DFT results

Task: estimate the AMSET without the carriers' screening of phonons (r²SCAN's bands fitted to HSE06's, with spin-orbit coupling) result for chalcopyrite CdSiSb2.
Answer: hole drift mobility μ computed using AMSET at a carrier density of 10¹⁹ cm⁻³ and 600 K 174 cm2/V·s